CaF2(111) [Fm-3m] with a CuAl2(211) [I4/mcm] overlayer by r2SCAN+rVV10 with HSE06 band edges (remark: this method failed a lab check: a barrier's change between two metals on one substrate) -> n-type Schottky barrier height 2.61 eV, p-type Schottky barrier height 6.88 eV
Mo9Se11 [Cmcm] by r2SCAN -> number of electrons in occupied 4d states per Mo atom 5.1, E_F-referenced center of mass of the occupied Mo 4d partial DOS -2.35 eV, number of electrons in occupied 4p states per Se atom 4.3, E_F-referenced center of mass of the occupied Se 4p partial DOS -3.05 eV
C8H9F8N4NiP [No. 15] by r2SCAN+rVV10 -> energy above hull (E_hull) 179 meV/atom, crystal binding energy relative to isolated atoms 4.70 eV per atom, ρ_calc 2.34 g/cm3
LiNbO3-type magnesium titanium trioxide by r2SCANh -> calculated band gap 4.79 eV; vs expt.: MgTiO3 (R-3): band gap = 3.7 eV (298 K)
AgIn2AsS2 [No. 119], electrons by HSE06 + SOC -> largest ratio of power factor to scattering time at room temperature 1.2 ×10¹⁰ W/(m K² s), largest ratio of power factor to scattering time at 600 K 3.4 ×10¹⁰ W/(m K² s), largest ratio of power factor to scattering time at 900 K 6.1 ×10¹⁰ W/(m K² s)
BiSnSbO6 [P-31c], F on O's site, in the growth that favours it most by r2SCAN with HSE06 band edges -> charge-state +1 formation energy (E_F at the VB maximum) -1.29 eV, charge-state -1 formation energy (E_F at the VB maximum) 4.23 eV
Co3Si5 [No. 166] by r2SCAN -> shear modulus of elasticity 106 GPa, E-modulus 272 GPa
Sb4B2O9 [No. 18] by HSE06 -> cell volume per atom 21.2 Å³/atom
Cs4K2CuSi2O8 [No. 136] by r2SCAN+U -> shortest Si–O distance 1.63 Å, shortest Cu–O distance 1.97 Å, shortest K–O distance 2.71 Å, shortest Cs–O distance 2.99 Å
P6422 TaSi2(10-10) on P4/nmm Bi2OS2(001) by r2SCAN+rVV10 -> smallest cross-interface atomic separation 2.23 Å
Zr3Ni3As4 [No. 220] by r2SCAN + SOC -> spin-orbit-induced spin splitting in the valence band 34 meV, spin splitting of the conduction band 0.00 meV
Al(110)/ML arsenene junction by r2SCAN+rVV10 -> W_ad (unrelaxed) 0.722 J/m², monolayer–substrate separation 2.45 Å, WF of the contact 4.12 eV
Rb4OICl [No. 63] by r2SCAN+rVV10 -> heat of formation -1.61 eV per atom
AuSe2 [No. 194] by SCAN+rVV10 -> density of states N(E) averaged over approximately E_F ± 0.2 eV 0.550 states/eV per atom
chalcopyrite AgFeSe2, based on the r2SCAN crystal structure by HISS -> calculated band gap 2.06 eV; vs expt.: band gap = 0.23 eV (chalcopyrite)
SrIrF6 [No. 148] by r2SCAN -> second-order elastic constant C15 -6.5 GPa
PbVO2(SeO3)F [No. 61] by MS2 -> heat of formation -1.72 eV per atom
CdHgOSe(100) surface [No. 29], d_slab = 16.7 Å by r2SCAN -> CBM depth below vacuum 5.15 eV
Er5Pt3 [No. 193] by r2SCAN -> ε_2 at 0.5 eV excluding the intraband (Drude) term 66, ε_2 at 0.75 eV excluding the intraband (Drude) term 56, ε_2 at 1 eV excluding the intraband (Drude) term 46, ε_2 at 1.25 eV excluding the intraband (Drude) term 32, ε_2 at 1.5 eV excluding the intraband (Drude) term 25, ε_2 at 2 eV excluding the intraband (Drude) term 19
GaNb2S4 [No. 44] by r2SCAN -> average interband dielectric loss factor ε″ over the 800–2500 nm band 3.1
Ba2FeSnO6 [No. 225] by HSE06 -> highest Fe on-site moment magnitude within atom-centered spheres 3.69 Bohr magnetons
TaRu2Rh [No. 123] by r2SCAN -> absorption cross section per unit volume of a small sphere in water from 400 to 700 nm 8.0 μm²/μm³, absorption cross section per unit volume of a small sphere in water from 700 to 1350 nm 4.2 μm²/μm³
Sc2Ni4Pd2B [No. 123] by r2SCAN -> spectral width of the hyperbolic regime 0.00 eV, average interband dielectric loss factor ε″ over the 800–2500 nm band 33
Ca3LaAlAs4 [No. 14] by r2SCAN -> ρ_calc 4.12 g/cm3, signed distance to the hull of all other phases (positive above) 27 meV/atom, crystal binding energy relative to isolated atoms 4.17 eV per atom